Simulation summary

Formula & Space group & Functional & Remark & Net moment per formula unit [μB] \\
\hline
YCo4Ni & P-6m2 & r²SCAN & - & 6.73 \\
VTe2 & P6_3mc & r2SCAN+D3(BJ) & another spin order may be lower & 1.31 \\
Ti8Rh & R-3 & PBE & - & 0.00 \\
PdCu3In2 & P-3m1 & r²SCAN & - & 0.00 \\
TiMoWO9 & P4mm & PBEsol & another spin order may be lower & 1.88 \\
Au3Al8 & Cmmm & r²SCAN & - & 0.00 \\
Co2Fe4O9 & P-3c1 & r²SCAN & - & 0.00 \\
Tl2NiSnTe4 & I-42m & Hartree-Fock & - & 0.00 \\
Ti6N & P-31c & r²SCAN & - & 0.00 \\
Ag2CoSn & Fm-3m & PBEsol & another spin order may be lower & 1.56 \\
MgLa2CrO6 & R-3 & LDA+U & another spin order may be lower & 2.0 \\
Li3Co3OF7 & Cm & PBE+U & another spin order may be lower & 3.00 \\